Simulation summary

[MACE-MPA-0 (machine-learned potential)] tetragonal Fe₆PtSi in P4/mmm, No. 123: cell volume = 97.33 Å³, number of atoms in the cell = 8
[PET-OMAD-S (machine-learned potential)] orthorhombic TiNbAl₂ in Pmn2₁, No. 31: cell volume (Z = 2) = 129.1 Å³